rhombohedral Bi6TeO12 in R-3; r2SCAN shifted to the HSE06 gap; refractive index n (λ → ∞) 2.29; ε∞ 5.25; refractive index at a wavelength of 589 nm 2.39; long-wavelength refractive-index anisotropy 0.076; Δn(589 nm) 0.089; Abbe coefficient 18
rhombohedral PuNbO6 in R-3; r2SCAN shifted to the HSE06 gap; refractive index n (λ → ∞) 2.68; ε∞ 7.16; refractive index at a wavelength of 589 nm 3.07; long-wavelength refractive-index anisotropy 0.040; Δn(589 nm) 0.050; absorption threshold for vertical transitions at α = 1 μm⁻¹ 2.44 eV
trigonal InSnSe3 in P-31m; r2SCAN+rVV10 shifted to the HSE06 gap; refractive index n (λ → ∞) 3.04; ε∞ 9.24; refractive index at a wavelength of 589 nm 3.79; long-wavelength refractive-index anisotropy 0.415; Δn(589 nm) 0.642; absorption threshold for vertical transitions at α = 1 μm⁻¹ 1.50 eV
SrSc2Te4 in Pnma; r2SCAN+rVV10 shifted to the HSE06 gap; refractive index n (λ → ∞) 3.03; ε∞ 9.19; refractive index at a wavelength of 589 nm 3.85; long-wavelength refractive-index anisotropy 0.096; Δn(589 nm) 0.272; absorption threshold for vertical transitions at α = 1 μm⁻¹ 1.61 eV
orthorhombic AgScNpSe4 in Imma; r2SCAN+rVV10 shifted to the HSE06 gap; refractive index n (λ → ∞) 2.75; ε∞ 7.57; refractive index at a wavelength of 589 nm 3.28; long-wavelength refractive-index anisotropy 0.106; Δn(589 nm) 0.205; absorption threshold for vertical transitions at α = 1 μm⁻¹ 1.96 eV
hexagonal Na3SmMn3O3(AsO4)3 in P6_3/m; r2SCAN+U shifted to the HSE06 gap; refractive index n (λ → ∞) 1.83; ε∞ 3.35; refractive index at a wavelength of 589 nm 1.88; long-wavelength refractive-index anisotropy 0.093; Δn(589 nm) 0.111; Abbe coefficient 22
monoclinic YSbO2S in P2_1/m; r2SCAN shifted to the HSE06 gap; refractive index n (λ → ∞) 2.39; ε∞ 5.69; refractive index at a wavelength of 589 nm 2.51; long-wavelength refractive-index anisotropy 0.173; Δn(589 nm) 0.215; Abbe coefficient 14
SrSnS2 in Pmn21; r2SCAN+rVV10 shifted to the HSE06 gap; refractive index n (λ → ∞) 3.09; ε∞ 9.57; refractive index at a wavelength of 589 nm 3.33; long-wavelength refractive-index anisotropy 0.555; Δn(589 nm) 0.545; absorption threshold for vertical transitions at α = 1 μm⁻¹ 1.11 eV
monoclinic TlHPO3 in P2_1/c; r2SCAN shifted to the HSE06 gap; refractive index n (λ → ∞) 1.82; ε∞ 3.30; refractive index at a wavelength of 589 nm 1.85; long-wavelength refractive-index anisotropy 0.019; Δn(589 nm) 0.019; Abbe coefficient 31
orthorhombic BaCd2As2S6 in Cmce; r2SCAN+rVV10 shifted to the HSE06 gap; refractive index n (λ → ∞) 2.48; ε∞ 6.16; refractive index at a wavelength of 589 nm 2.65; long-wavelength refractive-index anisotropy 0.118; Δn(589 nm) 0.154; absorption threshold for vertical transitions at α = 1 μm⁻¹ 2.77 eV
monoclinic NdPm2SmN4 in P2/m; r2SCAN shifted to the HSE06 gap; refractive index n (λ → ∞) 3.75; ε∞ 14.1; refractive index at a wavelength of 589 nm 2.70; long-wavelength refractive-index anisotropy 0.003; Δn(589 nm) 0.012; absorption threshold for vertical transitions at α = 1 μm⁻¹ 0.67 eV
C16H19BrN2O2 in P21; r2SCAN+rVV10 shifted to the HSE06 gap; refractive index n (λ → ∞) 1.72; ε∞ 2.96; refractive index at a wavelength of 589 nm 1.75; long-wavelength refractive-index anisotropy 0.125; Δn(589 nm) 0.142; Abbe coefficient 32
tetragonal ThGeS4 in I4_1/amd; r2SCAN+rVV10 shifted to the HSE06 gap; refractive index n (λ → ∞) 2.52; ε∞ 6.36; refractive index at a wavelength of 589 nm 2.75; long-wavelength refractive-index anisotropy 0.276; Δn(589 nm) 0.455; absorption threshold for vertical transitions at α = 1 μm⁻¹ 2.21 eV
monoclinic Eu2Mo3O12; r2SCAN shifted to the HSE06 gap; refractive index n (λ → ∞) 2.05; ε∞ 4.20; refractive index at a wavelength of 589 nm 2.11; long-wavelength refractive-index anisotropy 0.059; Δn(589 nm) 0.070; Abbe coefficient 17
cubic Cs2SnGeI6 in Fm-3m; r2SCAN+rVV10 shifted to the HSE06 gap; refractive index n (λ → ∞) 3.00; ε∞ 8.99; refractive index at a wavelength of 589 nm 3.02; absorption threshold for vertical transitions at α = 1 μm⁻¹ 0.65 eV; calculated absorption onset relative to the band gap 0.06 eV; absorption threshold for vertical transitions at α = 10 μm⁻¹ 1.56 eV
monoclinic KCoRhCl6 in C2; r2SCAN+U+rVV10 shifted to the HSE06 gap; refractive index n (λ → ∞) 1.87; ε∞ 3.49; refractive index at a wavelength of 589 nm 1.93; long-wavelength refractive-index anisotropy 0.060; Δn(589 nm) 0.077; Abbe coefficient 20